Computed values

Compound  Space group  Theory  Shear modulus G [GPa]  Elastic modulus (E) [GPa]
antifluorite Li$_{2}$Te  Fm$\bar{3}$m  r²SCAN+rVV10  20  49